DFT results

1. Fm-3m Pt(111) on C2/c Nb2O5(100): r2SCAN+rVV10 smallest cross-interface atomic separation 2.09 angstrom, interface dipole barrier 0.300 eV
2. Pnma PtSi(100) on P63mc AlN(10-10): r2SCAN+rVV10 smallest cross-interface atomic separation 1.76 angstrom, interface dipole barrier 0.809 eV
3. Au(110) (Fm-3m)/Rb2PbCl6(110) (Fm-3m) interface: r2SCAN+rVV10 smallest cross-interface atomic separation 2.47 angstrom, interface dipole barrier -0.991 eV
4. Be(0001) (P63/mmc)/InSe(0001) (P-6m2) interface: r2SCAN+rVV10 smallest cross-interface atomic separation 3.25 angstrom, interface dipole barrier 0.17 eV